AgGaTe2(103)/hexagonal MoS2(0001) heterojunction; r2SCAN+rVV10 with HSE06 band edges; valence band offset of AgGaTe2 with respect to MoS2 0.61 eV; conduction band offset of AgGaTe2 with respect to MoS2 0.23 eV
BaI2(001)/GaS(0001) heterojunction; r2SCAN+rVV10 with HSE06 band edges; valence band offset of BaI2 with respect to GaS 0.385 eV; conduction band offset of BaI2 with respect to GaS 2.00 eV
CaSe(100)/InP(100) heterojunction; r2SCAN+rVV10 with HSE06 band edges; valence band offset of CaSe with respect to InP -0.899 eV; conduction band offset of CaSe with respect to InP 0.566 eV
Mg3Sb2(0001)/GeSe(100) heterojunction; r2SCAN+rVV10 with HSE06 band edges; valence band offset of Mg3Sb2 with respect to GeSe 1.01 eV; conduction band offset of Mg3Sb2 with respect to GeSe 0.20 eV
PbTe(100)/hexagonal MoTe2(0001) heterojunction, coincidence cell 2; r2SCAN+rVV10 with HSE06 band edges; valence band offset of PbTe with respect to MoTe2 0.368 eV; conduction band offset of PbTe with respect to MoTe2 -0.455 eV
cubic CdS(110)/Rb2O(111) heterojunction; r2SCAN+rVV10 with HSE06 band edges; valence band offset of CdS with respect to Rb2O -1.70 eV; conduction band offset of CdS with respect to Rb2O -2.34 eV
P42/nmc HfO2(001) on F-43m CdS(100), fit 2; r2SCAN+rVV10 with HSE06 band edges; valence band offset of HfO2 with respect to CdS -1.86 eV; conduction band offset of HfO2 with respect to CdS 2.34 eV
F-43m BeS(100) on Cmcm SnSe(010); r2SCAN+rVV10 with HSE06 band edges; valence band offset of BeS with respect to SnSe -0.95 eV; conduction band offset of BeS with respect to SnSe 2.64 eV
P63/mmc MoS2(0001) on P-3m1 HfSe2(0001), fit 2; r2SCAN+rVV10 with HSE06 band edges; valence band offset of MoS2 with respect to HfSe2 -0.0497 eV; conduction band offset of MoS2 with respect to HfSe2 0.398 eV
I-42d ZnGeP2(101) on R3m BaTiO3(11-20); r2SCAN+rVV10 with HSE06 band edges; valence band offset of ZnGeP2 with respect to BaTiO3 2.67 eV; conduction band offset of ZnGeP2 with respect to BaTiO3 0.87 eV
P63/mmc MoSe2(0001) on F-43m CdS(110); r2SCAN+rVV10 with HSE06 band edges; valence band offset of MoSe2 with respect to CdS 1.02 eV; conduction band offset of MoSe2 with respect to CdS 0.308 eV
ZnGeP2(101)/ZnSiAs2(101) heterojunction, coincidence cell 2; r2SCAN+rVV10 (remark: not checked against measurements); valence band offset of ZnGeP2 with respect to ZnSiAs2 -0.22 eV; conduction band offset of ZnGeP2 with respect to ZnSiAs2 -0.15 eV
Fm-3m BaO(100) on I4/mmm Rb2CaH4(001); r2SCAN+rVV10 with HSE06 band edges; valence band offset of BaO with respect to Rb2CaH4 0.536 eV; conduction band offset of BaO with respect to Rb2CaH4 -0.664 eV
R-3c GaF3(11-20) on Fm-3m NaF(100); r2SCAN+rVV10 with HSE06 band edges; valence band offset of GaF3 with respect to NaF -1.23 eV; conduction band offset of GaF3 with respect to NaF -2.31 eV
cubic ZnS(110)/CsS(101) heterojunction, coincidence cell 3; r2SCAN+rVV10 with HSE06 band edges; valence band offset of ZnS with respect to CsS -2.89 eV; conduction band offset of ZnS with respect to CsS -2.19 eV
Ba3SiO5(112)/PbS(110) heterojunction; r2SCAN+rVV10 with HSE06 band edges; valence band offset of Ba3SiO5 with respect to PbS -1.39 eV